Computed values

Compound  Space group  Method  Result
tetragonal dimolybdenum boride  -  DFT (r2SCAN)  volume of the conventional unit cell 146.3 Å³; number of atoms in the cell 12
ZnGeSbP  I212121, orthorhombic  HISS  volume of the conventional unit cell (16 atoms) 378.7 Å³